1. Co3Sn2 in Pnma: r²SCAN unit cell volume (Z = 4) 306.2 Å³, volume per atom 15.31 Å³
2. ZnMoN2 in P63/mmc: r²SCAN volume of the unit cell 78.15 Å³, number of formula units Z 2
3. KCu4S3 in P4/mmm: GGA-PBEsol unit-cell volume 133.8 Å³, number of formula units Z 1
4. CaFe4As2 in Cmmm: r²SCAN volume of the unit cell (Z = 2) 233.8 Å³, volume per atom 16.70 Å³